DFT results

* PdPt3Si4 in Cc: PET-OMat-S (machine-learned potential) incompressibility 167 GPa